Calculated properties

At the r2SCAN+rVV10 level, TiHfSbSe₆ (P-1) shows a unit-cell volume (54 atoms) of 1383 Å³.

At the r2SCAN+rVV10 level, K2MoO2S2 (C2/c) shows a unit-cell volume of 628.6 Å³ and a number of formula units Z of 4.